Simulation summary

1. ErTaO$_{4}$ (I-4m2, #119): PBEsol (remark: another spin order may be lower) total spin moment per formula unit 3.0 μB
2. ZrReS$_{4}$ (P-6m2, #187): vdW-DF (remark: doubtful) total spin moment per formula unit 0.00 μB
3. Mn$_{3}$PaO$_{6}$ (P1, #1): r²SCAN (remark: the magnetic order is undecided) total spin moment per formula unit 6.0 μB
4. Ba$_{2}$SrUAs$_{4}$ (P2/m, #10): r2SCAN+rVV10 total spin moment per formula unit 0.00 μB
5. KPdF3 (Pm-3m): r²SCAN total spin moment per formula unit 2.0 μB
6. FePt$_{4}$ (I4/m, #87): HSE12s total spin moment per formula unit 5.58 μB
7. BaLaO$_{2}$ (P2$_{1}$/m, #11): r²SCAN total spin moment per formula unit 0.00 μB
8. TiZn2Ge (P4/mmm): r²SCAN total spin moment per formula unit 0.00 μB
9. LaCrMoO6 (C2/m): r2SCAN+U total spin moment per formula unit 0.00 μB
10. NiPd$_{3}$O$_{8}$ (P4$_{3}$32, #212): r²SCAN total spin moment per formula unit 0.00 μB
11. ThRh$_{3}$ (Pm-3m, #221): OFR2 total spin moment per formula unit 0.00 μB
12. Ti3AlN (Cmcm): r²SCAN total spin moment per formula unit 0.00 μB